According to DFT (PBEsol), CdSnSTe (I-4m2, #119) has a calculated electronic band gap of 0.00 eV.
According to r2SCANh, hafnium oxide (P2₁/c, #14) has a calculated electronic band gap of 5.47 eV. In experiments on HfO2 (phase not stated), the band gap is 5.6 eV.
According to DFT (r2SCAN), Mg2Pd4Pt2P (I4/mmm) has a calculated electronic band gap of 0.00 eV.
According to r2SCAN+U, CdGaCrO₄ (Imma, #74) has a calculated electronic band gap of 2.15 eV.
According to WC, UIrGa₅ (P4/mmm, #123) has a calculated electronic band gap of 0.00 eV.
According to r2SCAN+rVV10, orthorhombic copper zinc germanium sulfide has a calculated electronic band gap of 0.90 eV. Measurements on Cu2ZnGeS4 (Pmn21) find a band gap of 2.02 eV (wurtz-stannite, 300 K, indirect, average or recommended value).
According to hybrid DFT (HSE06), Cs₂CePmSe₄ (P2/m, #10) (remark: 4f levels left out) has a calculated electronic band gap of 2.73 eV.
According to hybrid DFT (HSE06), Ag₂MnAsS₄ (I-4, #82) has a calculated electronic band gap of 0.23 eV.